DFT results

- Pr2Co2I in P63/mmc: r2SCAN+rVV10 ε_2 at 0.5 eV excluding the intraband (Drude) term 39, ε_2 at 0.75 eV excluding the intraband (Drude) term 17, ε_2 at 1 eV excluding the intraband (Drude) term 13, ε_2 at 1.25 eV excluding the intraband (Drude) term 16, ε_2 at 1.5 eV excluding the intraband (Drude) term 18, ε_2 at 2 eV excluding the intraband (Drude) term 18
- TaW4Cr in P4/mmm: r2SCAN meta-GGA ε_2 at 3 eV excluding the intraband (Drude) term 20, ε_2 at 5 eV excluding the intraband (Drude) term 22
- Sc4ZnGaO in Cmcm: r2SCAN meta-GGA ε_2 at 3 eV excluding the intraband (Drude) term 11, ε_2 at 5 eV excluding the intraband (Drude) term 5.8
- LaAuZn3 in Cmcm: r2SCAN meta-GGA ε_2 at 3 eV excluding the intraband (Drude) term 6.7, ε_2 at 5 eV excluding the intraband (Drude) term 7.5
- La4SnGeTe2 in P2/m: r2SCAN+rVV10 ε_2 at 3 eV excluding the intraband (Drude) term 9.0, ε_2 at 5 eV excluding the intraband (Drude) term 8.4
- SrLaPd2Ge4 in Amm2: r2SCAN meta-GGA ε_2 at 0.5 eV excluding the intraband (Drude) term 53, ε_2 at 0.75 eV excluding the intraband (Drude) term 33, ε_2 at 1 eV excluding the intraband (Drude) term 22, ε_2 at 1.25 eV excluding the intraband (Drude) term 15, ε_2 at 1.5 eV excluding the intraband (Drude) term 14, ε_2 at 2 eV excluding the intraband (Drude) term 13
- Pt5In in Cmmm: r2SCAN meta-GGA ε_2 at 3 eV excluding the intraband (Drude) term 12, ε_2 at 5 eV excluding the intraband (Drude) term 5.3
- Pd3Cu3In2 in Pmmm: r2SCAN meta-GGA ε_2 at 3 eV excluding the intraband (Drude) term 9.0, ε_2 at 5 eV excluding the intraband (Drude) term 6.2
- Mg4RhPd3 in R-3m: r2SCAN meta-GGA ε_2 at 0.5 eV excluding the intraband (Drude) term 64, ε_2 at 0.75 eV excluding the intraband (Drude) term 40, ε_2 at 1 eV excluding the intraband (Drude) term 28, ε_2 at 1.25 eV excluding the intraband (Drude) term 23, ε_2 at 1.5 eV excluding the intraband (Drude) term 20, ε_2 at 2 eV excluding the intraband (Drude) term 14
- Ti2NbGe in P4/mmm: r2SCAN meta-GGA ε_2 at 3 eV excluding the intraband (Drude) term 16, ε_2 at 5 eV excluding the intraband (Drude) term 11
- BaNi4P2 in R-3m: r2SCAN meta-GGA ε_2 at 3 eV excluding the intraband (Drude) term 8.9, ε_2 at 5 eV excluding the intraband (Drude) term 5.8
- LaNiPdZn in R3m: r2SCAN meta-GGA ε_2 at 3 eV excluding the intraband (Drude) term 9.9, ε_2 at 5 eV excluding the intraband (Drude) term 4.9
- Zr2B in C2/m: r2SCAN meta-GGA ε_2 at 3 eV excluding the intraband (Drude) term 13, ε_2 at 5 eV excluding the intraband (Drude) term 8.5
- VNiRh2 in P4/mmm: r2SCAN meta-GGA ε_2 at 3 eV excluding the intraband (Drude) term 25, ε_2 at 5 eV excluding the intraband (Drude) term 6.5
- CaMg2 in P6_3/mmc: r2SCAN meta-GGA ε_2 at 3 eV excluding the intraband (Drude) term 4.3, ε_2 at 5 eV excluding the intraband (Drude) term 2.7
- Nb5Pt4Cu in P4/mmm: r2SCAN meta-GGA ε_2 at 3 eV excluding the intraband (Drude) term 17, ε_2 at 5 eV excluding the intraband (Drude) term 12
- Ru3PtAl4 in R-3m: r2SCAN meta-GGA ε_2 at 3 eV excluding the intraband (Drude) term 11, ε_2 at 5 eV excluding the intraband (Drude) term 6.9
- Ag2Zn3Ga3 in C2/m: r2SCAN meta-GGA ε_2 at 0.5 eV excluding the intraband (Drude) term 138, ε_2 at 0.75 eV excluding the intraband (Drude) term 69, ε_2 at 1 eV excluding the intraband (Drude) term 42, ε_2 at 1.25 eV excluding the intraband (Drude) term 33, ε_2 at 1.5 eV excluding the intraband (Drude) term 37, ε_2 at 2 eV excluding the intraband (Drude) term 33
- SrGeP in P4/nmm: r2SCAN+rVV10 ε_2 at 3 eV excluding the intraband (Drude) term 5.5, ε_2 at 5 eV excluding the intraband (Drude) term 7.9
- ScPd6Au2 in P42/mnm: r2SCAN meta-GGA ε_2 at 3 eV excluding the intraband (Drude) term 16, ε_2 at 5 eV excluding the intraband (Drude) term 5.6
- Hf2CrPd in P4/mmm: r2SCAN meta-GGA ε_2 at 3 eV excluding the intraband (Drude) term 14, ε_2 at 5 eV excluding the intraband (Drude) term 10
- HfZrBi in I4mm: r2SCAN meta-GGA ε_2 at 0.5 eV excluding the intraband (Drude) term 33, ε_2 at 0.75 eV excluding the intraband (Drude) term 23, ε_2 at 1 eV excluding the intraband (Drude) term 25, ε_2 at 1.25 eV excluding the intraband (Drude) term 29, ε_2 at 1.5 eV excluding the intraband (Drude) term 25, ε_2 at 2 eV excluding the intraband (Drude) term 25
- Ca2Ni3CuSb4 in P-4m2: r2SCAN meta-GGA ε_2 at 0.5 eV excluding the intraband (Drude) term 61, ε_2 at 0.75 eV excluding the intraband (Drude) term 38, ε_2 at 1 eV excluding the intraband (Drude) term 25, ε_2 at 1.25 eV excluding the intraband (Drude) term 15, ε_2 at 1.5 eV excluding the intraband (Drude) term 10, ε_2 at 2 eV excluding the intraband (Drude) term 7.0
- TaPtAl in I4mm: r2SCAN meta-GGA ε_2 at 3 eV excluding the intraband (Drude) term 19, ε_2 at 5 eV excluding the intraband (Drude) term 14
- Ag6Au2Zn in C2/m: r2SCAN meta-GGA ε_2 at 0.5 eV excluding the intraband (Drude) term 87, ε_2 at 0.75 eV excluding the intraband (Drude) term 29, ε_2 at 1 eV excluding the intraband (Drude) term 20, ε_2 at 1.25 eV excluding the intraband (Drude) term 9.9, ε_2 at 1.5 eV excluding the intraband (Drude) term 5.9, ε_2 at 2 eV excluding the intraband (Drude) term 4.0
- Mg3RhCu2In3 in P-62m: r2SCAN meta-GGA ε_2 at 3 eV excluding the intraband (Drude) term 12, ε_2 at 5 eV excluding the intraband (Drude) term 4.2
- LaMg2Au2Sn2 in R-3m: r2SCAN meta-GGA ε_2 at 3 eV excluding the intraband (Drude) term 19, ε_2 at 5 eV excluding the intraband (Drude) term 6.0
- W2NiB2 in Immm: r2SCAN meta-GGA ε_2 at 0.5 eV excluding the intraband (Drude) term 69, ε_2 at 0.75 eV excluding the intraband (Drude) term 49, ε_2 at 1 eV excluding the intraband (Drude) term 39, ε_2 at 1.25 eV excluding the intraband (Drude) term 35, ε_2 at 1.5 eV excluding the intraband (Drude) term 29, ε_2 at 2 eV excluding the intraband (Drude) term 23
- Mg3Ni8Sn in R3m: r2SCAN meta-GGA ε_2 at 0.5 eV excluding the intraband (Drude) term 115, ε_2 at 0.75 eV excluding the intraband (Drude) term 51, ε_2 at 1 eV excluding the intraband (Drude) term 41, ε_2 at 1.25 eV excluding the intraband (Drude) term 28, ε_2 at 1.5 eV excluding the intraband (Drude) term 25, ε_2 at 2 eV excluding the intraband (Drude) term 16
- Nb3W2Mo3 in Immm: r2SCAN meta-GGA ε_2 at 3 eV excluding the intraband (Drude) term 20, ε_2 at 5 eV excluding the intraband (Drude) term 24
- SrMgIrZn in R3m: r2SCAN meta-GGA ε_2 at 3 eV excluding the intraband (Drude) term 6.5, ε_2 at 5 eV excluding the intraband (Drude) term 2.8
- Mg2Rh5AlB2 in P4/mbm: r2SCAN meta-GGA ε_2 at 0.5 eV excluding the intraband (Drude) term 63, ε_2 at 0.75 eV excluding the intraband (Drude) term 48, ε_2 at 1 eV excluding the intraband (Drude) term 27, ε_2 at 1.25 eV excluding the intraband (Drude) term 16, ε_2 at 1.5 eV excluding the intraband (Drude) term 14, ε_2 at 2 eV excluding the intraband (Drude) term 15